Calculated properties

formula  space group  functional  result
MgZrIrPd  F-43m  r2SCAN meta-GGA  bare intraband plasma frequency ħω_p 5.56 eV; lowest plasmon excitation energy 12.74 eV; −ε′/ε″ (633 nm) 0.27; solar absorptance at zero transmittance 40 %; fraction of daylight transmitted by a 10-nm-thick film 41 %; mean imaginary dielectric constant ε₂ due to interband transitions at wavelengths of 800 to 2500 nm 36
orthorhombic ScGa intermetallic  Cmmm  r2SCAN meta-GGA  bare intraband plasma frequency ħω_p 3.59 eV; minimum unscreened ħω_p over polarizations 3.25 eV; lowest plasmon excitation energy 14.34 eV; solar absorptance at zero transmittance 46 %; fraction of daylight transmitted by a 10-nm-thick film 21 %; width of the hyperbolic region 0.00 eV
Zn4In  Cmcm  r2SCAN meta-GGA  bare intraband plasma frequency ħω_p 8.85 eV; minimum unscreened ħω_p over polarizations 7.84 eV; lowest plasmon excitation energy 11.61 eV; −ε′/ε″ (633 nm) 1.5; solar absorptance at zero transmittance 13 %; fraction of daylight transmitted by a 10-nm-thick film 11 %
monoclinic MgZr3P4 (magnesium zirconium phosphide)  P2/c  r2SCAN meta-GGA  bare intraband plasma frequency ħω_p 3.93 eV; minimum unscreened ħω_p over polarizations 3.60 eV; lowest plasmon excitation energy 18.43 eV; solar absorptance at zero transmittance 53 %; fraction of daylight transmitted by a 10-nm-thick film 36 %; width of the hyperbolic region 0.00 eV